Nd2Si2O7 (C2/m); PET-OMat, quasi-harmonic to first order (on a structure that the potential relaxed and DFT didn't); MLIP-predicted mode-averaged Gruneisen parameter at T = 300 K 0.30